{"formula": "tetragonal Ni5PdSbTe2", "sg": "I4mm", "xc": "DFT-r2SCAN", "average volume per atom [Å^3/atom]": 16.2}
{"formula": "tetragonal FePt2", "sg": "I4/mmm", "xc": "DFT-r2SCAN", "perceptual lightness L*": 86, "CIE a*": 1, "CIELAB b*": 5, "C* (CIELAB color)": 5}